AlBP2 (Cm); PET-OMAD-S (machine-learned potential); mean coefficient of linear thermal expansion at T = 300 K: 3.755 ppm/°C; Grüneisen constant γ at 300 K: 0.622; Cp at 300 K: 74.28 J/(mol K); entropy at 298.15 K: 66.88 J/(mol K)
Al3 In5 Pd4 (P-43m); r²SCAN; mean coefficient of linear thermal expansion at T = 300 K: 12.51 ppm/°C; Grüneisen constant γ at 300 K: 1.893; Cp at 300 K: 295.9 J/(mol K); entropy at 298.15 K: 457.4 J/(mol K)
Al1 B2 (P6/mmm); PBEsol; mean coefficient of linear thermal expansion at T = 300 K: 9.203 ppm/°C; Grüneisen constant γ at 300 K: 1.626; Cp at 300 K: 48.66 J/(mol K); entropy at 298.15 K: 35.73 J/(mol K) [measured: heat capacity = 43.64 J/(mol K) (298.15 K), standard entropy = 34.73 J/(mol K) (298.15 K)]
Ag1 Cu2 Te4 V1 (P-42m); PBEsol; mean coefficient of linear thermal expansion at T = 300 K: 11.07 ppm/°C; Grüneisen constant γ at 300 K: 0.658; Cp at 300 K: 191.52 J/(mol K); entropy at 298.15 K: 317.44 J/(mol K)
Hf1 In3 N4 (Pm-3m); PBEsol; mean coefficient of linear thermal expansion at T = 300 K: 13.20 ppm/°C; Grüneisen constant γ at 300 K: 2.545; Cp at 300 K: 179.60 J/(mol K); entropy at 298.15 K: 211.12 J/(mol K)
tetragonal perovskite SnTiO3; PET-OMAD-S (machine-learned potential); mean coefficient of linear thermal expansion at T = 300 K: 5.221 ppm/°C; Grüneisen constant γ at 300 K: 0.372; Cp at 300 K: 101.80 J/(mol K); entropy at 298.15 K: 121.95 J/(mol K)
Ca4 F5 H3 (P-43m); r²SCAN; mean coefficient of linear thermal expansion at T = 300 K: 15.75 ppm/°C; Grüneisen constant γ at 300 K: 1.524; Cp at 300 K: 220.8 J/(mol K); entropy at 298.15 K: 221.4 J/(mol K)
In1 Pd1 (Pm-3m); r²SCAN; mean coefficient of linear thermal expansion at T = 300 K: 19.05 ppm/°C; Grüneisen constant γ at 300 K: 3.287; Cp at 300 K: 51.92 J/(mol K); entropy at 298.15 K: 89.16 J/(mol K)